Calculations on cubic ZrScF6 (Fm-3m) with r2SCAN yield a unit cell volume (32 atoms) of 562.2 Å³.
With r2SCAN+rVV10, we obtain for orthorhombic MoS3 (molybdenum trisulphide) (Pnma) a unit cell volume (Z = 4) of 390.2 Å³.
With r2SCAN+rVV10, we obtain for tetragonal MoTaCl7 (P4_2/mmc) a unit cell volume of 468.7 Å³, a number of atoms in the cell of 18 and a volume per atom of 26.04 Å³.
Calculations on orthorhombic IrK2O3 (Immm) with r2SCAN yield a unit cell volume (12 atoms) of 205.0 Å³ and a volume per atom of 17.08 Å³.
Calculations on monoclinic Nd3PrCe2N6 (C2/m) with r2SCAN yield a unit cell volume of 404.9 Å³, a number of atoms in the cell of 24 and a volume per atom of 16.87 Å³.
Calculations on tetragonal CoFe4Si (P4/mmm) with r2SCAN yield a unit cell volume of 66.90 Å³, a number of atoms in the cell of 6 and a volume per atom of 11.15 Å³.
Calculations on trigonal FeBi2O6 (P312) with r2SCAN+U yield a unit cell volume of 118.0 Å³, a number of atoms in the cell of 9 and a volume per atom of 13.11 Å³.
Calculations on orthorhombic IrCo2 (Cmcm) with r2SCAN+rVV10 yield a unit cell volume of 144.6 Å³ and a number of atoms in the cell of 12.
With r2SCAN, we obtain for Fe3Co (P4/mmm) a unit cell volume (4 atoms) of 45.84 Å³.
With r2SCAN+U, we obtain for tetragonal Fe2Ba3O6 (I4/mmm) a unit cell volume (22 atoms) of 344.1 Å³.
Calculations on monoclinic SnS (tin(II) sulfide) (P2_1/m) with HSE06 yield a unit cell volume of 99.33 Å³, a number of atoms in the cell of 4 and a volume per atom of 24.83 Å³.
Calculations on BaRh2GeAs (Fmm2) with HISS yield a unit cell volume (20 atoms) of 424.6 Å³ and a volume per atom of 21.23 Å³.
With PBEsol, we obtain for Nb3MoN2 (P3m1) a unit cell volume of 78.60 Å³ and a number of formula units Z of 1.
With r2SCAN+rVV10, we obtain for monoclinic CeTl2Sb2S6 (C2/m) a unit cell volume of 613.1 Å³, a number of atoms in the cell of 22 and a volume per atom of 27.87 Å³.
Calculations on rhombohedral Nb2Ta2ZrN5 (R-3m) with PET-OMat-S (machine-learned potential) yield a unit cell volume (hexagonal axes, 30 atoms) of 334.9 Å³.
With PET-OMAD-S (machine-learned potential), we obtain for trigonal Ga3SbAs2 (P3m1) a unit cell volume of 147.6 Å³, a number of atoms in the cell of 6 and a volume per atom of 24.60 Å³.
Calculations on orthorhombic Cd3Te2S (Fdd2) with r2SCAN+rVV10 yield a unit cell volume of 2980 Å³ and a number of atoms in the cell of 96.
Calculations on Ta2Co5NiAl4 (I4/mmm) with HSE06 yield a unit cell volume (Z = 2) of 289.5 Å³.
With HSE12s, we obtain for Ta2NbAsP2 (Amm2) a unit cell volume of 193.4 Å³ and a number of formula units Z of 2.
With rev-vdW-DF2, we obtain for trigonal MoTiC (P3m1) a unit cell volume (3 atoms) of 37.46 Å³.
With PET-OMat-S (machine-learned potential), we obtain for orthorhombic PtCo2Fe (Pmmm) a unit cell volume of 47.11 Å³ and a number of formula units Z of 1.
Calculations on rhombohedral BAl5N6 (R3) with SevenNet-l3i5 (machine-learned potential) yield a unit cell volume (hexagonal axes, Z = 3) of 351.3 Å³.
Calculations on rhombohedral ZnSiSb2 (R3m) with PBE yield a unit cell volume (hexagonal axes) of 343.2 Å³ and a number of atoms in the cell of 12.
With PBE, we obtain for monoclinic Pb8SeTe7 (C2/m) a unit cell volume of 1111 Å³ and a number of formula units Z of 2.
With optB86b-vdW, we obtain for rhombohedral GaMgI3 (R-3) a unit cell volume (hexagonal axes) of 1080 Å³ and a number of atoms in the cell of 30.
With r2SCAN+D3(BJ), we obtain for HfSn2S6 (C2/m) a unit cell volume (Z = 2) of 411.9 Å³ and a volume per atom of 22.88 Å³.
With PET-OMAD-S (machine-learned potential), we obtain for orthorhombic As2Se3 (arsenic selenide) (Pnma) a unit cell volume (20 atoms) of 471.3 Å³.
Calculations on hexagonal CuNiBaSi (P-6m2) with PET-OMat-S (machine-learned potential) yield a unit cell volume of 166.6 Å³ and a number of atoms in the cell of 8.
Calculations on tetragonal Zn2RuLa3 (P4/mmm) with SevenNet-l3i5 (machine-learned potential) yield a unit cell volume (Z = 1) of 150.8 Å³.
Calculations on Ta2VC (P63/mmc) with SevenNet-0 (machine-learned potential) yield a unit cell volume (Z = 2) of 113.0 Å³.
Calculations on rhombohedral PbRb3CsCl6 (R-3c) with PBE yield a unit cell volume (hexagonal axes) of 2417 Å³ and a number of atoms in the cell of 66.
With PBE+U, we obtain for orthorhombic Cd4Fe6SbO12 (Fmm2) a unit cell volume of 1662 Å³ and a number of formula units Z of 4.